{"formula": "ThMn12-type LaFe12", "xc": "DFT-r2SCAN", "electric field gradient Vzz at La [×10²¹ V/m²]": 13.1, "η of the EFG at La": 0.00, "abs(CQ) for La [MHz]": 65.5, "maximum lanthanum nuclear quadrupole resonance (NQR) frequency [MHz]": 14.0}
{"formula": "AgInSn2Se6", "sg": "C2/c", "xc": "r2SCAN+rVV10", "electric field gradient Vzz at Ag [×10²¹ V/m²]": -10.0, "η of the EFG at Ag": 0.71, "electric field gradient Vzz at In [×10²¹ V/m²]": 10.6, "η of the EFG at In": 0.38, "abs(CQ) for In [MHz]": 198, "maximum indium nuclear quadrupole resonance (NQR) frequency [MHz]": 32.7}
{"formula": "TiMnFe2", "sg": "P4/mmm", "xc": "DFT-r2SCAN", "electric field gradient Vzz at Ti [×10²¹ V/m²]": 0.49, "η of the EFG at Ti": 0.00, "abs(CQ) for Ti [MHz]": 2.95, "maximum titanium nuclear quadrupole resonance (NQR) frequency [MHz]": 0.632, "electric field gradient Vzz at Mn [×10²¹ V/m²]": -0.97, "η of the EFG at Mn": 0.00}
{"formula": "KTl2TbCl6", "sg": "P2_1/c", "xc": "r2SCAN+rVV10", "electric field gradient Vzz at K [×10²¹ V/m²]": 1.06, "η of the EFG at K": 0.28, "abs(CQ) for K [MHz]": 1.55, "maximum potassium nuclear quadrupole resonance (NQR) frequency [MHz]": 0.786, "electric field gradient Vzz at Tl [×10²¹ V/m²]": 4.10, "η of the EFG at Tl": 0.65}
{"formula": "LaHfAu2Ga2", "sg": "P-6m2", "xc": "DFT-r2SCAN", "electric field gradient Vzz at La [×10²¹ V/m²]": -6.98, "η of the EFG at La": 0.00, "abs(CQ) for La [MHz]": 34.8, "maximum lanthanum nuclear quadrupole resonance (NQR) frequency [MHz]": 7.45, "η of the EFG at Hf": 0.00}
{"formula": "Ca3Nb4O12F2", "sg": "R-3m", "xc": "DFT-r2SCAN", "electric field gradient Vzz at Ca [×10²¹ V/m²]": -4.51, "η of the EFG at Ca": 0.25, "abs(CQ) for Ca [MHz]": 4.45, "maximum calcium nuclear quadrupole resonance (NQR) frequency [MHz]": 0.948, "electric field gradient Vzz at F [×10²¹ V/m²]": -1.79, "η of the EFG at F": 0.00}
{"formula": "LiPdPSe4", "sg": "I4/mcm", "xc": "DFT-r2SCAN", "electric field gradient Vzz at Li [×10²¹ V/m²]": 0.01, "η of the EFG at Li": 0.00, "abs(CQ) for Li [MHz]": 0.0095, "maximum lithium nuclear quadrupole resonance (NQR) frequency [MHz]": 0.0048, "electric field gradient Vzz at P [×10²¹ V/m²]": -1.10, "η of the EFG at P": 0.00}
{"formula": "MgPdZnIn", "sg": "Pmmm", "xc": "DFT-r2SCAN", "electric field gradient Vzz at In [×10²¹ V/m²]": -5.98, "η of the EFG at In": 0.86, "abs(CQ) for In [MHz]": 112, "maximum indium nuclear quadrupole resonance (NQR) frequency [MHz]": 17.4}
{"formula": "Cs2InVBr6", "sg": "Fm-3m", "xc": "r2SCAN+U+rVV10", "electric field gradient Vzz at Cs [×10²¹ V/m²]": 0.34, "η of the EFG at Cs": 0.05, "abs(CQ) for Cs [MHz]": 0.028, "maximum cesium nuclear quadrupole resonance (NQR) frequency [MHz]": 0.006, "electric field gradient Vzz at In [×10²¹ V/m²]": -0.07, "η of the EFG at In": 0.69}
{"formula": "isoferroplatinum (FePt3)", "xc": "DFT-r2SCAN", "electric field gradient Vzz at Fe [×10²¹ V/m²]": 1.19, "η of the EFG at Fe": 0.00}
{"formula": "VPd3Cu2", "sg": "P4/mmm", "xc": "DFT-r2SCAN", "electric field gradient Vzz at V [×10²¹ V/m²]": 2.90, "η of the EFG at V": 0.30, "abs(CQ) for V [MHz]": 3.65, "maximum vanadium nuclear quadrupole resonance (NQR) frequency [MHz]": 0.775, "electric field gradient Vzz at Cu [×10²¹ V/m²]": -0.61, "η of the EFG at Cu": 0.80}
{"formula": "Ca2ZnGe3", "sg": "Pmm2", "xc": "DFT-r2SCAN", "electric field gradient Vzz at Zn [×10²¹ V/m²]": 4.49, "η of the EFG at Zn": 0.28, "abs(CQ) for Zn [MHz]": 13.3, "maximum zinc nuclear quadrupole resonance (NQR) frequency [MHz]": 3.92}
{"formula": "TiTeSe", "sg": "P3m1", "xc": "r2SCAN+rVV10", "electric field gradient Vzz at Se [×10²¹ V/m²]": 0.11, "η of the EFG at Se": 0.00}
{"formula": "Mg5Ag", "sg": "P-62m", "xc": "DFT-r2SCAN", "electric field gradient Vzz at Ag [×10²¹ V/m²]": -0.62, "η of the EFG at Ag": 0.00}
{"formula": "Ba3Fe2GaO9", "sg": "P-3m1", "xc": "r2SCAN+U", "electric field gradient Vzz at Fe [×10²¹ V/m²]": 0.30, "η of the EFG at Fe": 0.00, "electric field gradient Vzz at Ga [×10²¹ V/m²]": -0.26, "η of the EFG at Ga": 0.00, "abs(CQ) for Ga [MHz]": 1.06, "maximum gallium nuclear quadrupole resonance (NQR) frequency [MHz]": 0.531}
{"formula": "RaGaSiH", "sg": "P3m1", "xc": "DFT-r2SCAN", "electric field gradient Vzz at Ra [×10²¹ V/m²]": 1.90, "η of the EFG at Ra": 0.00, "electric field gradient Vzz at Ga [×10²¹ V/m²]": 3.80, "η of the EFG at Ga": 0.00, "abs(CQ) for Ga [MHz]": 15.7, "maximum gallium nuclear quadrupole resonance (NQR) frequency [MHz]": 7.86}